Computed values

Crystal & Space group & Case & Functional & Result & measured \\
\hline
La$_{10}$Au$_3$As$_8$O$_{10}$ & I4/m & - & r2SCAN & hull distance 0.0 meV/atom; E$_{coh}$ 5.73 eV/atom; DOS at E$_F$ 0.06 per eV per atom; bare Sommerfeld coefficient 4.0 mJ/(mol K²); mass density 6.93 g cm⁻³; formation energy with SOC -2.476 eV/atom & - \\
VP & I4$_1$md & - & PBEsol+DMFT & electronic specific-heat coefficient γ 0.614 mJ/(mol K²) & - \\
HfMn$_2$As$_2$ & I4/mmm & on the lattice of HfMn2P2 & PBEsol+DMFT & electronic specific-heat coefficient γ 10.645 mJ/(mol K²) & - \\
Ta$_2$Se$_3$S & P-6m2 & - & r2SCAN+rVV10 & hull distance 10 meV/atom; E$_{coh}$ 5.64 eV/atom; DOS at E$_F$ 0.43 per eV per atom; bare Sommerfeld coefficient 6.06 mJ/(mol K²); mass density 8.05 g cm⁻³; formation energy with SOC -0.995 eV/atom & - \\
Ca$_4$Cd$_3$In & I4/mmm & - & r2SCAN & hull distance 0.0 meV/atom; E$_{coh}$ 2.18 eV/atom; DOS at E$_F$ 0.54 per eV per atom; bare Sommerfeld coefficient 10.24 mJ/(mol K²); mass density 4.55 g cm⁻³ & - \\
Mn$_6$AlSi & P4/mmm & - & r2SCAN & hull distance 1 meV/atom; E$_{coh}$ 3.69 eV/atom; DOS at E$_F$ 0.55 per eV per atom; bare Sommerfeld coefficient 10.32 mJ/(mol K²); mass density 6.30 g cm⁻³ & - \\
Ti$_6$InAl$_5$ & Immm & - & r2SCAN & hull distance 5 meV/atom; E$_{coh}$ 4.45 eV/atom; DOS at E$_F$ 0.71 per eV per atom; bare Sommerfeld coefficient 20.2 mJ/(mol K²); mass density 4.49 g cm⁻³ & - \\
R-Nb$_2$O$_5$ & - & - & r2SCAN & entropy of lattice vibrations at 100 K 30.1 J/(mol K); entropy of lattice vibrations at 200 K 84.7 J/(mol K); entropy of lattice vibrations at 298 K 132.3 J/(mol K); entropy of lattice vibrations at 600 K 235.2 J/(mol K); entropy of lattice vibrations at 1000 K 319.2 J/(mol K) & Nb2O5 (high-temperature form, P2/m): standard entropy = 32.8 cal/(mol K) (298 K) \\
Cs$_3$KMn$_2$Br$_9$ & P-3m1 & - & r2SCAN+U+rVV10 & hull distance 43 meV/atom; DOS at E$_F$ 0.17 per eV per atom; bare Sommerfeld coefficient 6.0 mJ/(mol K²); mass density 4.17 g cm⁻³ & - \\
V$_2$CoPtH & P4/mmm & - & r2SCAN & hull distance 33 meV/atom; E$_{coh}$ 4.77 eV/atom; DOS at E$_F$ 0.46 per eV per atom; bare Sommerfeld coefficient 5.45 mJ/(mol K²); mass density 11.01 g cm⁻³; formation energy with SOC -0.355 eV/atom & - \\
NiFe2(PO4)3 & R-3c & - & r2SCAN+U & hull distance 67 meV/atom; DOS at E$_F$ 0.41 per eV per atom; bare Sommerfeld coefficient 17.5 mJ/(mol K²); mass density 3.52 g cm⁻³ & - \\
Ti$_2$FeAuCo$_2$Al$_2$ & P-4m2 & -1.5% biaxial strain in the (001) plane & PBEsol+DMFT & electronic specific-heat coefficient γ 17.544 mJ/(mol K²) & - \\
Ba3Ge2Si2Te & I-42m & - & r2SCAN+rVV10, harmonic, at constant volume & harmonic heat capacity C$_V$ at 298 K (r2SCAN) 189.6 J/(mol K) & - \\
doubly ordered perovskite NaHoNiWO$_6$ & - & - & r2SCAN+U & entropy of lattice vibrations at 50 K 12 J/(mol K); entropy of lattice vibrations at 100 K 50 J/(mol K); entropy of lattice vibrations at 200 K 132 J/(mol K); entropy of lattice vibrations at 298 K 202 J/(mol K); entropy of lattice vibrations at 600 K 353 J/(mol K); entropy of lattice vibrations at 1000 K 475 J/(mol K) & - \\
SbRuO3 & R3c & - & PBEsol+DMFT & electronic specific-heat coefficient γ 7.280 mJ/(mol K²) & - \\
AgIn$_3$Sn$_2$S$_8$ & R3m & - & r2SCAN & hull distance 57 meV/atom; E$_{coh}$ 3.44 eV/atom; DOS at E$_F$ 0.05 per eV per atom; bare Sommerfeld coefficient 1.7 mJ/(mol K²); mass density 4.71 g cm⁻³; formation energy with SOC -0.565 eV/atom & - \\